Simulation summary

At the r2SCAN with HSE06 band edges level, the Vac_Sr defect in Sr2InTaO6 (space group I4/m) (optimal growth conditions for forming the defect) (remark: The perfect crystal gains by a distortion that a defect or a carrier set off in another calculation, so it is probably unstable at 0 K, and these numbers are for the undistorted form) shows a formation energy in the +3 charge state with the Fermi level at the valence band maximum of 1.26 eV, a formation energy in the +2 charge state with the Fermi level at the valence band maximum of 2.02 eV, a formation energy in the +1 charge state with the Fermi level at the valence band maximum of 3.08 eV, a formation energy in the 0 charge state with the Fermi level at the valence band maximum of 4.31 eV, a formation energy in the -1 charge state with the Fermi level at the valence band maximum of 4.66 eV and a formation energy in the -2 charge state with the Fermi level at the valence band maximum of 5.93 eV. According to DFT-HSE06, TlMn3(BO3)4 (space group C2) has a magnitude of the largest Mn magnetic moment within atomic spheres of 3.34 μ_B. According to DFT-r2SCAN, PuPtH6 (space group R-3m) has a ratio of absorption cross-section to particle volume for a small sphere suspended in water at wavelengths of 400 to 700 nm of 11 μm²/μm³ and a ratio of absorption cross-section to particle volume for a small sphere suspended in water at wavelengths of 700 to 1350 nm of 18 μm²/μm³. According to r2SCAN+rVV10, orthorhombic lithium indium diselenide has an energy above the ground-state hull of 0.0 meV/atom, a cohesive energy Ec of 3.44 eV/atom and a D_calc of 4.48 g/cc. As measured, LiInSe2 (Pna21) has a density of 4.47 g/cm³ (orthorhombic). At the DFT-r2SCAN level, SrCaHf2O6 (space group Imm2) shows an atomic volume of 13 Å³ per atom. According to DFT-HSE06, CsCeCoS3 (space group Cmcm) has a calculated direct band gap of 1.07 eV. According to DFT-PBEsol, MnRh5Cu2 (space group I4/mmm) (+0.8% (100) biaxial strain) has a magnetization M of 0.2 μB/atom. At the DFT-r2SCAN level, NiRhAu2 (space group P4mm) shows a d ln M/d ln V of 1.00 and a bulk modulus under hydrostatic loading of 176 GPa. According to DFT-r2SCAN, Pb3(IO3)2Cl4 (space group C2/c) has an electric field gradient Vzz at I of -52.5 ×10²¹ V/m², a ηQ(I) of 0.02, an absolute value of eQV_zz/h at the iodine nucleus of 874 MHz and a highest I NQR frequency of 262 MHz. At the DFT-r2SCAN level, Rh3AuZn4 (space group Pmmm) shows a G of 73.2 GPa, a modulus of elasticity in tension of 193 GPa, a Poisson's ratio σ of 0.32, a D_calc of 11.6 g/cc, a bulk modulus under hydrostatic loading of 181 GPa and an A^U of 0.74. At the r2SCAN+U shifted to the HSE06 gap level, 4H-BaMnO2 shows a na(589 nm) of 2.09, a refractive index n along [010] at λ = 589 nm of 2.17 and a nc(589 nm) of 2.15. At the DFT-r2SCAN level, La5PdIn2 (space group Pbam) shows a calculated bandgap of 0.0 eV.